First-principles data

## IrV3O9 (C2/c), iridium vacancy defect (Va_Ir), at the chemical potential limit most favorable to the defect
r2SCAN with HSE06 band edges results
remark: further charges may be stable
formation energy with Fermi level in mid gap: 2.90 eV

## Ba3Zr2O7 (I4/mmm), potassium on the barium site (KBa), 4e site at (0, 0, 0.19), most favorable growth conditions for the defect
r2SCAN with HSE06 band edges results
formation energy with Fermi level in mid gap: -0.48 eV